Calculated properties

compound; space group; method; result
Rb6AuCuO2; P-6m2, hexagonal; DFT-PBEsol; "unit-cell volume 333.4 Å³; number of atoms in the cell 10"
Bi2Cr5O18; P1; r2SCAN+rVV10; unit-cell volume (25 atoms) 373.0 Å³
AgInSe2 (silver indium selenide); R-3m, rhombohedral; DFT-PBE; "unit-cell volume (hexagonal axes) 276.1 Å³; number of formula units Z 3"
K2AuSb; Cmcm, orthorhombic; DFT-r2SCAN; unit-cell volume (Z = 4) 543.7 Å³